Within DFT-HSE06, In on Ag's site in AgIn2AsS2 (I-4m2) (remark: further charges may be stable) is found to have an E(2+/+) - E_VBM of 0.76 eV, an E_CBM - E(2+/+) of 0.04 eV, an E(+/0) - E_VBM of 0.80 eV and an E_CBM - E(+/0) of 0.00 eV.

Within DFT-r2SCAN, AlGa₂Ti₉ (P4/mmm) is found to have a magnetization M of 0.0 μB/atom.